First-principles data

Crystal & Symmetry & Case & observed & Functional & Remark & Result \\
\hline
IrCuAu & P4/nmm & - & - & DFT (r2SCAN) & - & ⟨V_Bader⟩(Ir) 15.4 Å³; ⟨V_Bader⟩(Cu) 10.7 Å³; ⟨V_Bader⟩(Au) 17.5 Å³ \\
C13H10F3N3O2 & P-1 & - & - & hybrid DFT (HSE06) & - & computed Eg (direct) 3.29 eV; computed band gap in the presence of spin-orbit coupling 3.26 eV \\
V2SiO5 & Fddd & - & - & r2SCAN+U & - & ρ_calc 3.88 g/cm^3; energy relative to competing phases -11 meV/atom \\
Rb2Ga2SiGe & P-6m2 & ε_biax = +3% in the (0001) plane, all other strains zero & - & SCAN & - & strain-induced change in total energy 17.85 meV/atom; mean in-plane stress σ∥ (positive = tensile) 2.940 GPa \\
CdNpF6 & R-3 & - & - & DFT (r2SCAN) & - & heat of formation -3.4 eV per atom \\
FrAmF6 & R-3 & - & - & DFT (r2SCAN) & - & VB1–VB2 splitting in the spin channel of the VBM 0.00 eV; magnitude of the VBM offset between spin channels 1.17 eV \\
SbAsSe3 & P21/m & (012) slab, top layer half a plane of Se, then As, from the bulk band edges & - & r2SCAN+rVV10 & - & surface electron affinity χ 5.2 eV \\
CsInBrCl & R3m & - & - & r2SCAN+rVV10 & - & average volume per atom 38 Å³ per atom \\
Y2Pt3Cu & P63/mmc & - & - & DFT (r2SCAN) & - & zz component of the Y electric-field-gradient tensor in its principal axis system 0.09 ×10²¹ V/m²; asymmetry parameter η of the Y EFG tensor 0.00; zz component of the Cu electric-field-gradient tensor in its principal axis system -4.41 ×10²¹ V/m²; asymmetry parameter η of the Cu EFG tensor 0.00; magnitude of the Cu quadrupole coupling constant 23.5 MHz; highest Cu NQR frequency 11.7 MHz \\
Mg14MnAl & Amm2 & - & - & DFT (r2SCAN) & - & Mn 3d electron count per atom (filled states) 5.6; occupied Mn 3d band centre relative to EF -3.47 eV; Al 3p electron count per atom (filled states) 3.5; occupied Al 3p band centre relative to EF -2.66 eV \\
K2CrAs2 & Ibam & - & - & r2SCAN+rVV10 & - & heat of formation -0.5 eV per atom \\
Nb2BSb & P63/mmc & - & - & DFT (r2SCAN) & - & reflectivity (450 nm) 47 %; reflectivity (550 nm) 49 %; reflectivity (633 nm) 50 %; reflectivity (650 nm) 50 % \\
Ba5Sn3 & I4/mcm & (112) slab, top layer half a plane of Ba, then Ba & - & DFT (r2SCAN) & - & surface energy 0.5 J/m^2 \\
Li4GaTaO6 & C2 & - & - & r2SCAN shifted to the HSE06 gap & - & static refractive index n(0) 1.90; high-frequency dielectric constant ε∞ 3.60; n at 589 nm 1.93; static electronic birefringence 0.068; birefringence at a wavelength of 589 nm 0.074; reciprocal dispersive power 42 \\
α-divanadium pentoxide & - & for T = 300 K & thermal conductivity = 4.4 W/(m K) (298 K) & r2SCAN+rVV10 & - & lattice thermal conductivity κL in the a direction 11 W/m·K; κL along b 6.2 W/m·K; c-axis phonon thermal conductivity kph 3.7 W/m·K \\
Sm3(BO3)S3 & P-1 & - & - & DFT (r2SCAN) & - & single-axis rms displacement u_rms (Sm, 0 K) 0.033 angstrom; single-axis rms displacement u_rms (B, 0 K) 0.053 angstrom; single-axis rms displacement u_rms (O, 0 K) 0.058 angstrom; single-axis rms displacement u_rms (S, 0 K) 0.050 angstrom \\
Y3Ni4Cu2 & C2/m & - & - & DFT (r2SCAN) & - & average volume per atom 17 Å³ per atom \\
Al4GeO8 & C2/m & hydrogen in an interstitial position (H_i) & - & r2SCAN with HSE06 band edges & - & E(+/−) - E_VBM 4.48 eV; E_CBM - E(+/−) 1.46 eV \\
RhPdAuBi & F-43m & - & - & DFT (r2SCAN) & - & ωp 4.80 eV; RMS Fermi velocity 4.49 ×10⁵ m/s; ρλ 10.4 ×10⁻¹⁶ Ω m² \\
Bi2Cu2HfO4Se2 & I4/mmm & - & - & r2SCAN shifted to the HSE06 gap + SOC & - & refractive index at 589 nm (E ⊥ c) 3.81; refractive index along the c axis at 589 nm 3.85 \\
P-6m2 WN(0001) on P21/m TiS3(001) & - & - & - & r2SCAN+rVV10 & this method failed a lab check: work of separation & work of separation (WoS) 3.24 J/m^2 \\
Y4Ag3Sn & I4/mmm & - & - & DFT (r2SCAN) & - & ε″ (interband, 3 eV) 10; ε″ (interband, 5 eV) 6.8 \\
NbCo3P2 & Pm & - & - & r2SCAN+rVV10 & - & heat of formation -0.7 eV per atom \\
AgPtRhO4 & Imma & - & - & DFT (r2SCAN) & - & ΔE(VB1–VB2) 0.01 eV \\